Calculated properties

Calculations on glassy GeAs2Se2 with r²SCAN+rVV10 (remark: a learned potential made the glass) yield a ρ of 4.51 g cm⁻³. Calculations on Tl2RbAsF6 (space group Fm-3m) with G0W0+BSE yield a lowest direct exciton binding energy of 1.121 eV, an optical gap (lowest bright exciton) of 3.417 eV, an E_onset (α = 10 μm⁻¹) of 3.290 eV, an optical reflectivity at a wavelength of 589 nm of 8.671 % and a real refractive index (589 nm) of 1.835. Calculations on the neutral nitrogen vacancy (site 1 of 2) in In3NP2 (space group Cm) (supercell of 36 atoms) with DFT-r2SCAN yield a mean outward displacement of first-shell atoms from the defect site of 0.013 angstrom and a largest displacement magnitude among host-lattice atoms of 0.407 angstrom. Calculations on NbW2Mo3Co7 (space group R3m) with DFT-PBEsol yield a D(E) averaged from about 0.4 eV below to about 0.4 eV above EF of 1.171 states/eV per atom, an electron spin polarization in an energy window around EF of -4.82 % and a maximum local spin moment of 0.872 Bohr magnetons. Calculations on melt-quenched amorphous tungsten-yttrium (69 at.% W and 31 at.% Y) with DFT-r2SCAN (remark: a learned potential made the glass) yield an isochoric specific heat capacity from harmonic phonons at 500 K of 0.160 kJ/(kg K) and an isochoric specific heat capacity from harmonic phonons at 600 K of 0.160 kJ/(kg K). With DFT-r2SCAN, we obtain for the 121Sb Mössbauer parameters of potassium copper antimonide (KCu4Sb2) (space group R-3m) a Sb isomer shift δ (vs. InSb) of 0.67 mm/s, an eQV_zz(Sb) of 2.72 mm/s, a Vzz(Sb) of -6.19 ×10²¹ V/m² and a ηQ(Sb) of 0.00. Calculations on the Sc-Ga compound ScGa4 (space group Imma) with DFT-r2SCAN yield a Vzz(Sc) of -0.39 ×10²¹ V/m², a ηQ(Sc) of 0.31, a magnitude of the Sc quadrupole coupling constant of 2.07 MHz and a highest Sc NQR frequency of 0.439 MHz. With MACE-MPA-0 (machine-learned potential), we obtain for MgPb3SeSTe2 (space group Pm) (remark: without LO-TO splitting) a highest-frequency Γ mode without LO–TO splitting of 263 1/cm.